Formula & Symmetry & Case & Method & Minimum optical phonon frequency ω$_{min}$ at the Γ point (imaginary modes negative) [1/cm] \\
\hline
orthorhombic InSbSe$_3$ & Cmc2$_1$ & +3% strain along [100], no Poisson relaxation & MACE-MPA-0+D3(BJ) (machine-learned potential) & 23.16 \\
rhombohedral AlGaBa$_2$ & R3m & +4.5% equibiaxial strain in (0001), other strain components zero & PET-OMat-S (machine-learned potential) & 27.50 \\
orthorhombic SnS$_2$ & Pbcn & - & MACE-MPA-0 (machine-learned potential) & 38.93 \\
GaSeI & C2/m & on the lattice of AlSeI & HSE06+D3 & 24.83 \\
Ba2RuRhGe2 & P-4m2 & +1% uniaxial strain along [100] & HSE06 & 63.81 \\
monoclinic PtSn$_2$S$_3$Se$_3$ & Cm & under 2 GPa & rVV10 & 56.19 \\
Ru3Al2Si & Cmmm & - & SevenNet-l3i5 (machine-learned potential) & 88.46 \\